DFT results

VN (I41md) was studied in r2SCAN, where its lowest optical-branch frequency at the BZ center (negative for an imaginary mode) equals 296.7 1/cm.

Within r2SCAN, zinc-blende Si0.5Ge0.5 (F-43m) (+2.4% biaxial strain in the (111) plane) is found to have a lowest optical-branch frequency at the BZ center (negative for an imaginary mode) of 393.9 1/cm, a mean phonon thermal conductivity κ_ph at a temperature of 300 K of 105.0 W/(m·K), a κ_L perpendicular to c at 300 K of 102.7 W/(m·K), a lattice thermal conductivity parallel to c (300 K) of 109.6 W/(m·K) and a κ_l,avg (300 K, no isotope scattering) of 159.1 W/(m·K).

Sr2OTe (P4/nmm) was studied in r2SCAN, where its lowest optical-branch frequency at the BZ center (negative for an imaginary mode) equals 49.29 1/cm.

Ba4LiZn3Ge4 (barium lithium zinc germanide) (I-42m) was studied in r2SCAN, where its lowest optical-branch frequency at the BZ center (negative for an imaginary mode) equals 58.32 1/cm.